Computed values

Zr₉Pd₁₁ intermetallic in #87
functional: r²SCAN
perceptual lightness L*: 73
a* value: 4
b*: 5
CIE 1976 a,b chroma: 7

MgPt₂Zn₂ intermetallic in #127
functional: r²SCAN
average net Bader charge per Mg atom: 1.60 e
average net Bader charge per Pt atom: -1.24 e
average net Bader charge per Zn atom: 0.44 e

Sc2GeS4 in Pnma
functional: r²SCAN
avg. on-site spring constant k of Sc: 137 N/m
avg. on-site spring constant k of Ge: 68 N/m
avg. on-site spring constant k of S: 111 N/m

Ca2P2O7·2H2O in P-1, at 300 K
functional: r²SCAN
lattice thermal conductivity κL: 2.2 W/m·K
lattice thermal conductivity κ_pure of isotopically pure material: 2.2 W/m·K
phonon thermal conductivity κph in grains of size 100 nm: 1.9 W/m·K
lattice heat diffusivity: 0.99 mm²/s
constant-volume heat capacity: 2.20 MJ/(m³ K)

6H-AlCaSi
functional: r²SCAN
incompressibility: 60 GPa

strontium bismuth telluride (Sr₄Bi₂Te) in #122
functional: r2SCAN+rVV10
modulus of rigidity (G): 21 GPa
Young's modulus E: 53 GPa

O₈Pb₅Te in #14
functional: r²SCAN
electron effective mass m*: 0.75 m0

europium germanide (Eu₂Ge) in #62
functional: r²SCAN
principal EFG component Vzz at the Ge site: 1.43 ×10²¹ V/m²
EFG asymmetry (Ge): 0.25
size of the Ge NMR quadrupolar coupling CQ: 6.80 MHz
highest Ge NQR frequency: 1.13 MHz

Pd7Ge in Fm-3m
functional: r²SCAN
ΔEf: -0.18 eV per atom

rubidium gold telluride (RbAuTe) in #51, CB electrons
functional: r2SCAN + SOC
remark: The undoped crystal's own electrons and holes change the coefficient by 10 μV/K or more up to 10¹⁸ per cm³ at 900 K, and the second set's often at heavier doping and lower temperature too. Those values hang on the gap, and on giving electrons and holes the same relaxation time. r2SCAN usually makes a gap too narrow. HSE06 gives these bands a gap of 1.40 eV
Seebeck coefficient at 600 K and a carrier concentration of 1e+18 cm⁻³: -499 μV K⁻¹
Seebeck coefficient at 600 K and a carrier concentration of 1e+19 cm⁻³: -303 μV K⁻¹
Seebeck coefficient at 600 K and a carrier concentration of 1e+20 cm⁻³: -124 μV K⁻¹

Pb2NbO2(SeO3)2Cl in P21, O on Cl's site
functional: HSE06
(+/0) donor level above the valence band: 0.88 eV
donor ionization energy (+/0): 2.72 eV
acceptor ionization energy (0/−): 1.18 eV
(0/−) acceptor level below the conduction band: 2.42 eV

NaHgAlCl4 in P21/m
functional: r2SCAN+rVV10
volume: 29.0 Å³ per atom